Simulation summary

m-HfO₂, carbon on the oxygen site paired with a copper interstitial by r2SCAN (remark: C_O–Cu_i(+7) may not be converged; the host may rearrange around C_O(+6); C_O(+6) may not be converged; a level of C_O–Cu_i may be missing) -> binding energy (positive if they attract) (C_O(+6) + Cu_i(+1) → C_O–Cu_i(+7)) -0.23 eV
baddeleyite (O₂Zr), silicon on the zirconium site paired with a fluorine interstitial by HSE06 (remark: Si_Zr–F_i(+1) can rearrange into a lower defect; Si_Zr–F_i can rearrange into a lower defect; the host may rearrange around Si_Zr–F_i(+1); the host may rearrange around F_i(0); F_i can rearrange into a lower defect) -> binding energy (positive if they attract) (Si_Zr(+1) + F_i(0) → Si_Zr–F_i(+1)) 0.50 eV